First-principles data

formula; symmetry; system; theory; remark; result
Si in Au at 750 K; -; -; r²SCAN; -; "grain boundary segregation free energy -0.721 eV; E_seg at the most stable site -0.908 eV; solute misfit volume 0.215 Å^3"
Fe2IrPt2; Immm; -; r²SCAN; -; "average net Bader charge per Fe atom 0.85 e; average net Bader charge per Ir atom -0.71 e; average net Bader charge per Pt atom -0.50 e"
Ba3 Eu2 Mo1 O9; C2/m; 151Eu Mössbauer spectrum; r²SCAN; -; Eu IS vs. EuF3 3.3 mm/s
AgNiSbS3; P212121; N on S's site, site 4a at 0.16 0.12 0.91; HSE06; -; "(1+/1-) CTL above the VBM 0.38 eV; (1+/1-) CTL below the CBM 1.34 eV"
Hf3CuAu2Al3; P-62m; -; r²SCAN; -; "Bader volume averaged over Hf sites 14.5 Å^3; Bader volume averaged over Cu sites 24.0 Å^3; Bader volume averaged over Au sites 29.7 Å^3; Bader volume averaged over Al sites 10.2 Å^3"
C2H2AgClN2S2; P212121; -; r²SCAN+rVV10; -; "exfoliation energy (E_exf) 19.7 meV Å⁻²; energy per atom required to isolate a layer from the bulk 32 meV per atom; monolayer ionization energy 6.04 eV; electron affinity of the monolayer 3.54 eV"
Ba1 Sn6 Te8; P-3; -; r²SCAN+rVV10; -; "average net Bader charge per Ba atom 1.42 e; average net Bader charge per Sn atom 0.71 e; average net Bader charge per Te atom -0.71 e"
F-43m ScNiBi(110) on F-43m AlP(110); -; -; r²SCAN+rVV10 with HSE06 band edges; -; "valence band offset E_v(ScNiBi) − E_v(AlP) 1.67 eV; conduction band offset E_c(ScNiBi) − E_c(AlP) -0.39 eV"
La2Pt3Al4Si2; Cmmm; -; r²SCAN; -; "5d orbital population per La atom (occupied states) 2.1; centroid of the occupied La 5d PDOS (E_F = 0) -2.60 eV; 4f orbital population per La atom (occupied states) 0.2; centroid of the occupied La 4f PDOS (E_F = 0) -1.99 eV; 5d orbital population per Pt atom (occupied states) 9.0; centroid of the occupied Pt 5d PDOS (E_F = 0) -4.00 eV"
CrNb3O6; P1; -; r²SCAN+U; -; bulk modulus K 210 GPa
Cs1 S3; P-1; -; HSE06; -; computed E_gap 2.51 eV
Cs2Hg3I8·H2O; Cm; -; r²SCAN+rVV10; -; "elastic shear modulus 5.6 GPa; modulus of elasticity 14.7 GPa; Poisson ratio 0.30; volumetric mass density 5.41 g/cm^3; K 12.4 GPa; universal elastic anisotropy index 0.91"
Cr1 O12 Pu3 Tl2; C2/m; -; r²SCAN; -; "density of states effective mass for electrons 2.2 m₀; effective density of states in the conduction band at 300 K 8.2e+19 cm⁻³; energy of the next same-spin conduction band above the lowest conduction band 0.07 eV; separation between E_c↑ and E_c↓ 0.65 eV; m_h* 3.4 m₀; density of states effective mass of holes 2.8 m₀"
double perovskite strontium magnesium tungstate; I4/m; point defect V_Mg; r²SCAN with HSE06 band edges; further charges may be stable; "ZPL position for electron capture by a center of charge +2 3.15 eV; d_FC (electron capture, initial charge state +2) 3.22 eV"
Cu1 Ga1 Sr1; P-62m; -; r²SCAN; -; worst-axis ρ_0λ 17.2 ×10⁻¹⁶ Ω m²
sodium aurate; Cmcm; neutral point defect V_Au, calculated in a cell of 48 atoms; HSE06; -; "computed largest eigenvalue gap in the neighborhood of the Fermi level 1.612 eV; computed energy gap between occupied and unoccupied states 0.590 eV; total spin moment per cell 3 Bohr magnetons; largest atomic spin magnetic moment 0.691 Bohr magnetons"
Au1 Cu1 Zn4; P4/mmm; in the Pd4AuCu lattice; PBEsol; -; out-of-plane (c-axis) ρλ product 9.570 10⁻¹⁶ Ω m²
MgZn6Ga8; R-3; -; r²SCAN; -; "electric field gradient V_zz at Mg 0.67 ×10²¹ V/m²; EFG asymmetry parameter η at the Mg site 0.00; absolute value of the nuclear quadrupole coupling constant of magnesium 3.22 MHz; frequency of the uppermost Mg NQR line 0.967 MHz; electric field gradient V_zz at Zn 2.68 ×10²¹ V/m²; EFG asymmetry parameter η at the Zn site 0.78"
Ca2 Ga3 Ge1 Ir4; P-4m2; 193Ir Mössbauer spectrum; r²SCAN; -; average isomer shift relative to Ir metal 0.46 mm/s
(0001)-oriented Y3Si5 contact on (111)-oriented silicon, with aluminum substituted for silicon at the interface; -; 1.3×10¹⁴/cm²; r²SCAN; "the reference site may not be converged; an idealized interface; this method failed its lab check"; "energy change on moving the impurity from bulk silicon to the interface -0.91 eV; energy to transfer the dopant from the Y3Si5 interior to the interface 0.04 eV; E(impurity in Y3Si5) − E(impurity in Si) -0.95 eV"
Hf1 In1 Nb1; I4mm; -; PBEsol; doubtful: the cell is unstable against strain in DFT; "elastic constant C11 120.0 GPa; elastic constant C12 188.4 GPa; elastic constant C13 100.5 GPa; elastic constant C33 172.8 GPa; elastic constant C44 89.64 GPa"
C12 Ho8 Rh5; C2/m; -; r²SCAN; -; "Bader volume averaged over Ho sites 14.5 Å^3; Bader volume averaged over Rh sites 19.9 Å^3; Bader volume averaged over C sites 11.8 Å^3"
Cd1 Cl6 Na2 Sn1; R3; -; WC; -; computed E_gap 2.78 eV
Ta2Ni3Rh3; Pmmm; -; r²SCAN; -; "elastic constant C44 159 GPa; elastic constant C55 149 GPa; elastic constant C66 166 GPa"
FeCoNi2; I4/mmm; -; WC; -; computed E_gap 0.00 eV
Ga3AlSb4; P-43m; Sb on Ga's site; r²SCAN+rVV10 with HSE06 band edges; further charges may be stable; "(2+/1+) CTL above the VBM 0.32 eV; (2+/1+) CTL below the CBM 0.74 eV; (1+/0) CTL above the VBM 0.89 eV; (1+/0) CTL below the CBM 0.18 eV"
Ag3AlGa2O6; C2/m; -; r²SCAN; -; "Al–neighbour distance averaged over the 6 closest atoms 1.924 Å; Ga–neighbour distance averaged over the 6 closest atoms 1.991 Å"
Bi1 La1 O4 Zn1; P2_12_12_1; -; r²SCAN+rVV10; -; computed direct band gap 3.00 eV
Na3Th(PO4)(P2O7); P-1; -; r²SCAN; -; "2p orbital population per O atom (occupied states) 5.0; occupied O 2p band centre relative to the VBM -2.44 eV"
cobalt monoboride; Pnma; -; r²SCAN; -; Co spin moment 0.00 Bohr magnetons
film of t-HfO2(001) on monoclinic SrSiO3(11-1); -; -; r²SCAN+rVV10; -; "work of separation 0.942 J/m^2; d_min (film–substrate) 2.16 Å; dipole potential step across the interface 1.08 eV"
Al1 Ni4; I4/m; -; r²SCAN; -; "σ_abs/V for a small spherical nanoparticle in water at λ = 400–700 nm 18 μm²/μm³; σ_abs/V for a small spherical nanoparticle in water at λ = 700–1350 nm 3.9 μm²/μm³"